DFT results

compound, symmetry, theory, result
CaMgSn2O6, R-3, r2SCAN, theoretical density 5.36 g/cm³; energy relative to competing phases 25 meV/atom; cohesive energy per atom 5.10 eV/atom
Sr2Pm4H2O7, C2/m, r2SCAN, atomic volume 15.8 Å³ per atom
Sb2S3, R-3m, PBE+D3(BJ), softest optical mode frequency at q = 0 (negative if unstable) 56.21 cm⁻¹
LaIrIn, P-62m, PBE, theoretical density 10.46 g/cm³; energy relative to competing phases -40 meV/atom; cohesive energy per atom 5.29 eV/atom; total DOS at the Fermi energy 0.90 per eV per atom